Computed values

Compound, Symmetry, Case, Functional, Remark, Highest thermodynamically stable charge state [e], Lowest stable q [e]
monoclinic HfO2, #14, In(Hf)–Ta(Hf) complex, HSE06, shallow levels aren't counted, 1, -2